Computed values

When CaIr2P2 (P3221, No. 154) is calculated with DFT-r2SCAN, the directionally averaged high-frequency permittivity is 29.02.
When Ag2SeF6 (C2/m, No. 12) is calculated with DFT-r2SCAN, the directionally averaged high-frequency permittivity is 3.31.
We ran DFT-r2SCAN on ordered Mg0.125Cd0.875O (P3m1, No. 156) and found that its directionally averaged high-frequency permittivity is 5.64.
We ran r²SCAN+rVV10 and r²SCAN on β-As2Te3 (R-3m) and found that its directionally averaged high-frequency permittivity is 49.39.
When BaYAlS4 (P21/m) is calculated with r²SCAN+rVV10 and r²SCAN, the directionally averaged high-frequency permittivity is 5.04.